Computed values

Crystal; Symmetry; System; Theory; Ru Mössbauer isomer shift with respect to ruthenium metal [mm/s]; Ruthenium nuclear quadrupole coupling e²Qq [mm/s]; EFG Vzz (Ru) [×10²¹ V/m²]; Quadrupole asymmetry parameter for ruthenium
La3Ru2Cu; P4/mmm; 99Ru Mössbauer parameters; DFT-r2SCAN; -0.03; 0.19; 2.45; 0.00
YZrRuIr; P4mm; 99Ru Mössbauer parameters; DFT-r2SCAN; -0.11; 0.20; 2.60; 0.00
Sc4RuGa3; P4/mmm; 99Ru Mössbauer parameters; DFT-r2SCAN; -0.09; 0.30; 3.88; 0.00